[r²SCAN] Pd₈Ge₂Si [C2/m, #12]: unit-cell volume (22 atoms) = 327.1 Å³
[DFT-LDA] ZrTaAg₈ [C2/m, #12]: conventional cell volume = 331.9 Å³, number of formula units Z = 2
[GFN1-xTB (tight binding)] Ti3VC2N2 [Cm]: unit-cell volume = 143.2 Å³, number of atoms in the cell = 16, volume per atom = 8.948 Å³
[r²SCAN] PdCu₂Au₆ [C2/m, #12]: unit-cell volume (Z = 2) = 286.6 Å³, volume per atom = 15.92 Å³
[DFT-LDA] Mg₂LaCu₉ [P6₃/mmc, #194]: unit cell volume = 335.8 Å³, number of atoms in the cell = 24, volume per atom = 13.99 Å³
[HSE] SrZn₂ [P6/mmm, #191]: unit cell volume = 77.78 Å³, number of formula units Z = 1, volume per atom = 25.93 Å³
[r2SCAN+rVV10] NaNbN₂ [R-3m, #166]: cell volume V (hexagonal axes) = 141.6 Å³, number of atoms in the cell = 12, volume per atom = 11.80 Å³
[GGA-PBEsol] BiNbO₄ [P-4m2, #115]: conventional cell volume = 73.36 Å³, number of atoms in the cell = 6
[HSE] Y₃Si₂ [P4/mbm, #127]: volume of the unit cell (Z = 2) = 237.6 Å³
[r²SCAN] Ti₃Cr₂Si₃ [P6₃/mcm, #193]: cell volume (16 atoms) = 218.9 Å³, volume per atom = 13.68 Å³
[HSE] ScAlCO [R-3m]: conventional cell volume (hexagonal axes) = 277.2 Å³, number of atoms in the cell = 24, volume per atom = 11.55 Å³
[r²SCAN] PtZn2Si [P63/mmc]: cell volume = 120.2 Å³, number of atoms in the cell = 8
[r²SCAN] Ba₃CaPd₃Si₂₀ [Pm-3n, #223]: cell volume (Z = 2) = 1102 Å³, volume per atom = 20.41 Å³
[GGA-PBEsol] Ti₆Al₂N [Fm-3m, #225]: volume of the unit cell = 532.0 Å³, number of formula units Z = 4
[BEEF-vdW] Ca2Ni2Al [Immm]: unit cell volume (Z = 2) = 202.3 Å³
[GGA-PBEsol] CoFe [P-6m2, #187]: unit cell volume = 19.63 Å³, number of formula units Z = 1
[PET-OMat-S (machine-learned potential)] Sc4As3P [Pm-3m]: unit cell volume = 161.8 Å³, number of formula units Z = 1
[GGA-PBEsol] MgZnPbSnTe4 [P2/m]: volume of the unit cell = 225.3 Å³, number of atoms in the cell = 8, volume per atom = 28.16 Å³
[r²SCAN] KCl₂F₈ [I422, #97]: volume of the unit cell = 393.4 Å³, number of atoms in the cell = 22
[GGA-PBE] SrC₂ [Pa-3, #205]: unit cell volume = 236.9 Å³, number of atoms in the cell = 12
[r2SCAN+rVV10] La₃SbO [Pm-3m, #221]: conventional cell volume (5 atoms) = 126.0 Å³
[r2SCAN+U] NaMn₂GaO₄ [I-42m, #121]: volume of the conventional unit cell = 210.6 Å³, number of atoms in the cell = 16, volume per atom = 13.16 Å³
[HSE12] HfTaCd [P4/nmm]: cell volume V = 123.4 Å³, number of formula units Z = 2
[r2SCAN+rVV10] Ba₃AlP₃ [Pnma, #62]: volume of the conventional unit cell (Z = 4) = 833.3 Å³, volume per atom = 29.76 Å³
[r²SCAN] NbPt₇ [Fm-3m, #225]: cell volume (32 atoms) = 496.8 Å³, volume per atom = 15.53 Å³
[r²SCAN] KTaB₂O₆ [Cm, #8]: cell volume = 275.6 Å³, number of formula units Z = 2
[SevenNet-0 (machine-learned potential)] NaGdRuH₆ [F-43m, #216]: volume of the conventional unit cell = 355.4 Å³, number of formula units Z = 4
[HSE] CuV₂O₆ [P-1, #2]: cell volume (Z = 1) = 118.3 Å³
[GGA-PBE] TiO₂ [P6₄22, #181]: volume of the unit cell (Z = 3) = 182.0 Å³
[r²SCAN] Sc₆Rh₈Pb₃ [P3m1, #156]: cell volume = 300.6 Å³, number of atoms in the cell = 17
[r²SCAN] Na₃(H₂SO₄)(HSO₄)₃ [P1, #1]: unit cell volume (28 atoms) = 318.6 Å³
[SevenNet-0 (machine-learned potential)] GaIn₃As₄ [Pmm2, #25]: conventional cell volume = 225.0 Å³, number of atoms in the cell = 8, volume per atom = 28.12 Å³